Computed values

When hexagonal GaNi4As3 in P-6m2 is calculated with LDA (remark: doubtful: it includes the strain energy of another functional's geometry), the energy of formation is -0.35 eV per atom.